Computed values

chromium diarsenide in Pnn2
functional: DFT (r2SCAN)
total spin moment: 0.00 μB per formula unit

bismuth manganite in R3c
functional: DFT (r2SCAN)
total spin moment: 4.0 μB per formula unit